DFT results

orthorhombic lanthanum copper titanium sulfide La₂CuTiS₅ in Cmc2₁ by r²SCAN → heat capacity Cv at 50 K 53.1 J/(mol K), heat capacity Cv at 100 K 125.1 J/(mol K), heat capacity Cv at 200 K 188.1 J/(mol K), heat capacity Cv at 298 K 206.1 J/(mol K), heat capacity Cv at 600 K 219.6 J/(mol K), heat capacity Cv at 1000 K 223.2 J/(mol K)